Simulation summary

| Crystal | Symmetry | Case | Theory | Remark | Result | observed |
|---|---|---|---|---|---|---|
| barringerite (diiron phosphide) | - | - | vdW-DF3-opt2 | - | formation enthalpy -0.48 eV/atom | formation enthalpy -39 kcal/mol (298 K) |
| MgZr6Zn5 | Immm | - | r²SCAN | - | theoretical band-gap energy 0.00 eV | - |
| Bi2GeTe4(0001)/AgScO2(01-12) junction | - | - | r2SCAN+rVV10 with HSE06 band edges | - | VBO (Bi2GeTe4 − AgScO2) 0.908 eV; CBO (Bi2GeTe4 − AgScO2) -2.27 eV | - |
| TiNbC | P3m1 | - | r²SCAN | - | μ_0M_s 0.19 T; P(EF) -43 % | - |
| Mn3Co4Al | I4/mmm | - | r²SCAN | - | R(450 nm) 54 %; R(550 nm) 52 %; R(633 nm) 43 %; R(650 nm) 41 % | - |
| monoclinic Rb3TlO3 | P2_1/c, No. 14 | mobile electrons | HSE06 with spin–orbit coupling | - | thermopower at 300 K for a doping level of 1e+18 cm⁻³ -393 uV/K; thermopower at 300 K for a doping level of 1e+19 cm⁻³ -204 uV/K; thermopower at 300 K for a doping level of 1e+20 cm⁻³ -65 uV/K | - |
| tetragonal LaY3Cu4 | P4/mmm, No. 123 | - | r²SCAN | - | ħω_p 4.70 eV; root-mean-square Fermi velocity 5.57 ×10⁵ m/s; resistivity–mean free path product (ρλ) 12.7 ×10⁻¹⁶ Ω m²; lowest Drude plasma frequency 4.69 eV; max. plasma freq. 4.71 eV; resistivity scaling figure of merit ρλ for the best axis 12.6 ×10⁻¹⁶ Ω m² | - |
| monoclinic phosphorus trioxide | P2_1/c, No. 14 | - | r2SCAN+rVV10 | - | shortest P–O bond length 1.62 angstrom | - |
| monoclinic Hf4NiPt3 | Pm, No. 6 | - | r²SCAN | - | Fermi-level DOS including spin-orbit effects 0.60 per eV per atom; cohesive energy per atom with spin-orbit coupling (SOC) 6.53 eV/atom | - |
| rhombohedral AgNCO | R3m, No. 160 | using the NaNCO cell parameters | evGW@r2SCAN | - | theoretical Eg (direct) 4.664 eV | - |
| orthorhombic Sc4Bi3Te | Cmmm, No. 65 | - | r2SCAN+rVV10 | - | equilibrium crystal shape (ECS) elongation 1.06; equilibrium crystal shape (ECS) flatness 1; weighted surface energy γ̄ (Wulff shape) 0.62 J/m2; 5 nm particle formation energy -0.832 eV/atom; sphericity Ψ of the equilibrium particle shape 0.81 | - |
| Ru3Al2Si3 | P-1 | - | r2SCAN with spin–orbit coupling | The undoped crystal's own electrons and holes change the coefficient by 10 μV/K or more up to 10¹⁸ per cm³ at 300 K, up to 10¹⁹ at 600 K and up to 10²⁰ at 900 K, and the second set's often at heavier doping and lower temperature too. Those values hang on the gap, and on giving electrons and holes the same relaxation time. HSE06 gives these bands a gap of 0.60 eV | intrinsic S(300 K) along the σ_max axis 140 uV/K; intrinsic S(600 K) along the σ_max axis 151 uV/K; intrinsic S(900 K) along the σ_max axis 150 uV/K; intrinsic S at T = 300 K along the principal axis with the second-largest σ 239 uV/K; intrinsic S at T = 600 K along the principal axis with the second-largest σ 161 uV/K; intrinsic S at T = 900 K along the principal axis with the second-largest σ 171 uV/K | - |
| orthorhombic Ni2Ir | Pnma, No. 62 | - | r²SCAN | - | magnetization M 0.80 μB per atom | - |
| rhombohedral TaV2MoO6 | R3, No. 146 | - | vdW-DF-cx | doubtful: it relaxed to a cell whose proportions differ from the given one's by over 8% | volume per atom 10.5 Å^3/atom | - |
| tetragonal Pd4Pt4Sn | I4/mmm, No. 139 | - | r²SCAN | - | number of electrons in occupied 5p states per Sn atom 2.5; occupied Sn 5p band centre relative to EF -4.58 eV | - |
| AgZn2AlSO3 | Cm | - | PBEsol | doubtful | total (electronic + ionic) dielectric constant 10.7 | - |
| Ba3Er2Cu2PtO10 | C2/m | at 300 K | r²SCAN | - | κL along a 3.8 W m-1 K-1; κL along b 4.2 W m-1 K-1; κL,c 3.9 W m-1 K-1 | - |
| Ag2HgGeS4 | Pc | - | HSE06 with spin–orbit coupling | - | undoped Seebeck coefficient α at 900 K (scattering rate ∝ DOS) -850 uV/K | - |
| SrNiPN | P4/nmm | - | r²SCAN | - | volume per atom 14.9 Å^3/atom | - |
| monoclinic Sr2Mg(BO3)2 (20-1) | C2/m, No. 12 | outermost layer BO, subsurface Sr, from the bulk band edges | HSE06 | - | surface ionization energy 6.83 eV | - |
| monoclinic CaZn2Sn2 | P2_1/m, No. 11 | - | r²SCAN | - | bulk resistivity times mean free path along the axis where the product is largest 151 ×10⁻¹⁶ Ω m² | - |
| rhombohedral CaZr(SO4)3 | R3c, No. 161 | oxygen-site nitrogen (N_{O}), at (0.19, 0.45, 0.32) on the 18b Wyckoff position | r2SCAN with HSE06 band edges | - | charge-state transition level (+/0) referenced to the VBM 1.27 eV; charge-state transition level (+/0) under the CBM 4.63 eV; charge-state transition level (0/−) referenced to the VBM 2.44 eV; charge-state transition level (0/−) under the CBM 3.46 eV | - |
| tetragonal Mg3Pd12Te | P4/mmm, No. 123 | - | r²SCAN | - | imaginary part of the dielectric constant due to interband transitions at 3 eV 11; imaginary part of the dielectric constant due to interband transitions at 5 eV 4.9 | - |
| monoclinic BaCuF5 | C2/m, No. 12 | - | r²SCAN | - | EFG Vzz (Ba) 5.20 ×10²¹ V/m²; ηQ(Ba) 0.98; size of the Ba NMR quadrupolar coupling CQ 29.7 MHz; highest pure quadrupole resonance frequency of barium 17.0 MHz; EFG Vzz (Cu) 9.99 ×10²¹ V/m²; ηQ(Cu) 0.30 | - |